* CaMoF6 [Fm-3m, No. 225]: DFT-HSE06 unit cell volume (Z = 4) 597.8 Å³
* Ag3Hg2GaO2 [P-3m1, No. 164]: DFT-r2SCAN unit cell volume 125.6 Å³, number of formula units Z 1
* PdNiCu [I4mm]: DFT-PBEsol volume of the unit cell (Z = 2) 72.99 Å³
* NbRu2Ir [P4/mmm]: DFT-r2SCAN cell volume V (4 atoms) 58.42 Å³
* VNi [R-3m, No. 166]: MEAM (force field) volume of the unit cell (hexagonal axes) 75.30 Å³, number of formula units Z 3
* K3Fe2Cl9 [R3m, No. 160]: r2SCAN+U+rVV10 unit cell volume (hexagonal axes, Z = 3) 1048 Å³, volume per atom 24.96 Å³
* NaInF4 [I4_1/amd, No. 141]: DFT-r2SCAN volume of the unit cell (24 atoms) 287.0 Å³
* TiW2Sb [P42/mmc]: DFT-HSE06 volume of the conventional unit cell (8 atoms) 132.1 Å³
* RuScAl2O6 [R3, No. 146]: SevenNet-0 (machine-learned potential) unit cell volume (hexagonal axes, Z = 3) 297.4 Å³
* tolbachite (CuCl2) [C2/m, No. 12]: revPBE unit cell volume 270.0 Å³, number of formula units Z 2
* BaSrZrRuO6 [Cm, No. 8]: MACE-MPA-0 (machine-learned potential) conventional cell volume (Z = 2) 280.2 Å³
* CoAsTe [Pbca, No. 61]: r2SCAN+rVV10 unit cell volume 431.0 Å³, number of atoms in the cell 24
* WV4 [I4/m, No. 87]: DFT-PBEsol cell volume 135.8 Å³, number of atoms in the cell 10
* InGa2AlO6 [C2/c, No. 15]: r2SCAN+rVV10 unit cell volume 437.2 Å³, number of formula units Z 4
* Pb4Hf3TeO13 [R3m]: DFT-r2SCAN volume of the unit cell (hexagonal axes) 918.5 Å³, number of atoms in the cell 63
* PbIr2S4 [Fd-3m, No. 227]: DFT-r2SCAN conventional cell volume (Z = 8) 1187 Å³, volume per atom 21.20 Å³
* GaAlSb2 [R3m, No. 160]: DFT-PBEsol volume of the unit cell (hexagonal axes) 347.6 Å³, number of formula units Z 3, volume per atom 28.97 Å³
* Rh2FeIn [Fm-3m, No. 225]: DFT-r2SCAN volume of the unit cell 239.0 Å³, number of atoms in the cell 16
* BeZnGe2Sb4 [I-4, No. 82]: SevenNet-l3i5 (machine-learned potential) cell volume V (16 atoms) 431.8 Å³
* RhNiAl [P3m1]: PET-OMat-S (machine-learned potential) conventional cell volume (Z = 2) 80.14 Å³
* Pb2OFBr [Cmme, No. 67]: DFT-r2SCAN unit cell volume (Z = 4) 441.8 Å³
* Cd5H2F12 [C2/m]: HSE06+D3 unit cell volume 482.2 Å³, number of atoms in the cell 38, volume per atom 12.69 Å³
* CaRhSi [P4/nmm, No. 129]: DFT-HSE06 cell volume V 117.4 Å³, number of atoms in the cell 6
* C15H15Br2NO4 [P-1, No. 2]: r2SCAN+rVV10 unit cell volume 790.3 Å³, number of formula units Z 2
* Sr4GeSe5 [I4, No. 79]: r2SCAN+rVV10 unit-cell volume 585.6 Å³, number of formula units Z 2
* RhPtAl2 [P4/mmm, No. 123]: DFT (LDA) volume of the conventional unit cell (Z = 1) 54.01 Å³, volume per atom 13.50 Å³
* GePb3C3Sn [R3m]: PET-OMAD-S (machine-learned potential) volume of the unit cell (hexagonal axes) 489.2 Å³, number of formula units Z 3
* CrSbO3 [Pnma, No. 62]: DFT-r2SCAN unit-cell volume 227.0 Å³, number of atoms in the cell 20
* Ti6HgIn [Pm-3]: DFT-r2SCAN conventional cell volume 140.9 Å³, number of atoms in the cell 8, volume per atom 17.61 Å³
* Ba3In2P4 [C2/c, No. 15]: r2SCAN+rVV10 cell volume V 1077 Å³, number of formula units Z 4, volume per atom 29.93 Å³
* TiMoS3Se [P3m1, No. 156]: rev-vdW-DF2 conventional cell volume 228.2 Å³, number of atoms in the cell 12
* Tl2Ge3S4 [P-3m1]: r2SCAN+rVV10 unit cell volume 203.1 Å³, number of atoms in the cell 9